Simulation summary

## Ti3Zn2O8 (P4_332)
r²SCAN+U results
total magnetic moment per formula unit: 0.00 μB